Task: estimate the r2SCAN+rVV10 result for NiAs-type ScTe (P63/mmc).
Answer: mean ε2 of the transitions between bands from 800 to 2500 nm 19.2, mean absorption of a small sphere in water from 700 to 1350 nm 12.4 μm² per μm³ and mean absorption of a small sphere in water from 400 to 700 nm 17.5 μm² per μm³

Task: estimate the DFT (r2SCAN) result for GaPdBaGe2 (I-4m2).
Answer: plasma frequency 3.70 eV, rms Fermi velocity 6.14 ×10⁵ m/s, resistivity times mean free path 22.9 ×10⁻¹⁶ Ω m², lowest plasma frequency 2.85 eV, highest plasma frequency 4.06 eV and resistivity times mean free path along best axis 19.9 ×10⁻¹⁶ Ω m²

Q: What does r2SCAN+rVV10 give for USrLi2Te4 (P2/m)?
A: The energy above hull is 69 meV/atom, the cohesive energy is 3.92 eV/atom, the density is 5.78 g/cm³ and the formation energy with spin-orbit coupling is -1.270 eV/atom.

Q: What does DFT (r2SCAN) give for Ga (R-3m) (under an applied pressure of 2 GPa)?
A: The lattice constant a is 6.917 Å, the density is 5.531 g/cm³, the mean distance to the nearest neighbour is 2.490 Å, the shortest distance from Ga to its first shell of neighbours is 2.382 Å, the longest distance from Ga to its first shell of neighbours is 2.655 Å and the change in volume is -3.403 %.
Measurements on Ga (orthorhombic, Cmce) at ambient pressure find a density of 5.904 g/cm³.

Q: What does r2SCAN+rVV10 give for La6PS5 (C2/m)?
A: The elastic constant (C44) is 69.3 GPa, the elastic constant (C55) is 68.9 GPa, the elastic constant (C66) is 47.9 GPa, the elastic constant (C15) is -29.4 GPa, the elastic constant (C25) is 29.4 GPa and the elastic constant (C35) is 0.2 GPa.

Q: What does DFT (r2SCAN) give for Hf2ON2 (P1)?
A: The electron mass (at 8° from [110]) is 0.61 m_e, the electron mass (at 14° from [011]) is 0.69 m_e and the electron mass (at 11° from [101]) is 0.90 m_e.

Task: estimate the DFT (LDA) result for the (11-20) surface of Cd4ZnSe5 (R3m) (8.5 Å film).
Answer: surface electron affinity 4.47 eV

Task: estimate the r2SCAN+rVV10 result for In0.6Zn0.27Ga0.13O1.365 glass (remark: a learned potential made the glass).
Answer: density 6.37 g/cm³

Q: What does DFT (r2SCAN) give for Zn6Ni6Sc (Immm)?
A: The field gradient Vzz (Sc) is 0.19 ×10²¹ V/m², the field gradient's asymmetry (Sc) is 0.93, the quadrupole coupling size (Sc) is 1.00 MHz and the highest NQR line (Sc) is 0.195 MHz.

Task: estimate the Boltzmann equation in r2SCAN result for BiY3O7 (Cmcm).
Answer: share of the lattice thermal conductivity that is tunnelling between modes at 300 K by the Boltzmann equation in r2SCAN 19.43 %, ratio of the lattice thermal conductivity in r2SCAN at 300 K in the best direction to that in the worst 1.4, lattice thermal conductivity in r2SCAN at 300 K in the worst direction 2.47 W/(m K), mean width of the phonons, as a share of their frequency, in r2SCAN at 300 K 6.3 % and mean lattice thermal conductivity at 300 K by the Boltzmann equation in r2SCAN 2.83 W/(m K)

Task: estimate the DFT (r2SCAN) result for Ni6IrCu2 (C2/m).
Answer: states at Fermi level with spin-orbit coupling 1.12 per eV per atom and cohesive energy with spin-orbit coupling 4.51 eV/atom

Task: estimate the DFT (r2SCAN) result for TmCaNaF6 (P3) (remark: 4f levels left out).
Answer: energy above hull 0.0 meV/atom and density 5.42 g/cm³